Computed values

## tetragonal ZrY₂As₃ (space group I4/mmm, No. 139)
HISS results
cell volume V: 272.5 Å³
number of formula units Z: 2